Calculated properties

DFT-HSE06 gives Ni2PtPd (P4/mmm) a lowest optical phonon at the zone centre (negative if imaginary) of 128.7 cm⁻¹. SCAN+rVV10 predicts that Hg3PClI2 (Pm) has a volume of 31.1 Å³ per atom. r²SCAN+U predicts that A-site-ordered perovskite Ru<sub>4</sub>Cu<sub>3</sub>NaO<sub>12</sub> has a colour CIELAB (L*) of 60, a colour CIELAB (a*) of 4, a colour CIELAB (b*) of -8 and a colour CIELAB (C*) of 9. DFT-r2SCAN gives PtNi<sub>2</sub> (C2/m) a volume of 12.3 Å³ per atom. DFT-r2SCAN predicts that the Mo<sub>8</sub>P<sub>5</sub>/Si (111) interface has an interface energy of 1.09 J/m². DFT-HSE06 predicts that Ca<sub>2</sub>Sr<sub>2</sub>Sb<sub>2</sub>Se (I4/mmm) (constrained to the Ba<sub>2</sub>Ca<sub>2</sub>Sb<sub>2</sub>Se lattice) has a mean electron mass of 0.13 electron masses. r²SCAN shifted to the HSE06 gap gives LiNaP<sub>2</sub>O<sub>6</sub> (C2/c) an onset of direct absorption at 1 per μm of 8.04 eV, a calculated onset above band gap of 0.38 eV, an onset of direct absorption at 10 per μm of 9.28 eV, a direct absorption at 589 nm of 0.00 per μm and an efficiency of an ideal solar cell 0.5 μm thick by direct absorption of 0.0 %. r²SCAN+rVV10 predicts that PuSb<sub>2</sub> (Cmce) has an electrons per atom (filled shells, Pu 6d) of 2.5, an electrons per atom (filled shells, Pu 5f) of 5.3, a band centre from the Fermi level (filled shells, Pu 5f) of -1.06 eV, an electrons per atom (filled shells, Sb 5s) of 1.5, a band centre from the Fermi level (filled shells, Sb 5s) of -9.08 eV and an electrons per atom (filled shells, Sb 5p) of 3.2. ensemble Monte Carlo (on r²SCAN's valleys corrected by HSE06) gives NiAs-type MgS (P63/mmc) (bands: hse06, direction: fastest, kelvin: 600, field: 100, length: 50) (remark: with couplings borrowed from higher states) an electron mobility along the field by Monte Carlo at 600 K of 35 cm²/(V s). DFT-r2SCAN gives Au<sub>2</sub>ScCa<sub>2</sub> (P4/mbm) a reflectance (450 nm) of 66 %, a reflectance (550 nm) of 62 %, a reflectance (633 nm) of 63 % and a reflectance (650 nm) of 64 %. r²SCAN+rVV10 gives hexagonal LaBr<sub>3</sub> (10-11) on a cubic Ge (100) substrate a shortest distance across of 2.69 Å. DFT-HSE06 predicts that CuSbTe (C2/m) has a calculated least direct gap of 0.46 eV and a calculated band gap with spin-orbit coupling of 0.00 eV.